Crystal & Symmetry & Functional & Remark & Result \\
\hline
ordered GaTe0.5S0.5 & #123 & MACE-MPA-0 (machine-learned potential) & - & unit cell volume 88.90 Å³; number of atoms in the cell 4 \\
ordered RbI0.8Br0.2 & #38 & r2SCAN & - & unit cell volume (20 atoms) 1052 Å³ \\
rubidium tetrafluoroaurate (RbAuF4) & #140 & r2SCAN+rVV10 & - & unit cell volume 437.0 Å³; number of formula units Z 4 \\
Au1 N1 Zr3 & #221 & r2SCAN & - & unit cell volume 87.87 Å³; number of atoms in the cell 5 \\
Ba2Fe(CN)6 & P-3 & r2SCAN+rVV10 & - & unit cell volume (Z = 1) 223.4 Å³ \\
Cr1 Fe3 O6 & #206 & r2SCAN+U & - & unit cell volume (Z = 8) 825.6 Å³; volume per atom 10.32 Å³ \\
Bi1 Ga1 In2 S6 & #8 & MACE-MPA-0+D3(BJ) (machine-learned potential) & - & unit cell volume (20 atoms) 472.4 Å³ \\
Mo3 Ni2 Pt1 & #65 & SevenNet-0 (machine-learned potential) & doubtful: it relaxed to a cell whose proportions differ from the given one's by over 8% & unit cell volume 166.1 Å³; number of formula units Z 2 \\
TaHfTe4 & P2/m & PBE+D3(BJ) & - & unit cell volume 160.6 Å³; number of formula units Z 1 \\
Ag1 La1 Li2 Y2 & #107 & PBEsol & - & unit cell volume (Z = 4) 596.6 Å³ \\
chalcopyrite zinc germanium nitride & - & r2SCAN+rVV10 & - & unit cell volume 179.8 Å³; number of formula units Z 4 \\
Sc4OsC5 & Pmmm & r2SCAN & - & unit cell volume (10 atoms) 121.9 Å³ \\
Al2 Mo3 Nb3 & #25 & PET-MAD-S 1.6 (machine-learned potential) & - & unit cell volume (8 atoms) 130.3 Å³ \\
Br2 Fr5 I3 & #12 & HSE06 & - & unit cell volume 1174 Å³; number of formula units Z 2; volume per atom 58.70 Å³ \\
CrTiTaO6 & P42nm & r2SCAN+U & - & unit cell volume 193.1 Å³; number of atoms in the cell 18; volume per atom 10.73 Å³ \\
Ge1 O6 Sn1 Zn2 & #146 & MACE-MPA-0 (machine-learned potential) & - & unit cell volume (hexagonal axes) 333.9 Å³; number of atoms in the cell 30 \\
As2 Bi1 Ga3 & #119 & PBE & - & unit cell volume (12 atoms) 321.7 Å³ \\
Ca2 Pt1 Si1 & #11 & PET-OMAD-S (machine-learned potential) & - & unit cell volume 189.5 Å³; number of atoms in the cell 8; volume per atom 23.68 Å³ \\
ErAu2 & I4/mmm & r2SCAN & - & unit cell volume (6 atoms) 121.3 Å³ \\
Fe1 Ge1 S2 & #21 & r2SCAN+rVV10 & - & unit cell volume (Z = 36) 3000 Å³ \\
MgNiRhSb & F-43m & r2SCAN & - & unit cell volume 241.3 Å³; number of formula units Z 4 \\
Al1 Ge1 Te3 & #162 & r2SCAN+D4 & - & unit cell volume 301.3 Å³; number of atoms in the cell 10 \\
ordered RbI1.75Cl0.25 & #38 & MACE-MPA-0 (machine-learned potential) & - & unit cell volume (24 atoms) 1341 Å³; volume per atom 55.87 Å³ \\
CrPtF6 & P-1 & r2SCAN & - & unit cell volume 97.81 Å³; number of atoms in the cell 8 \\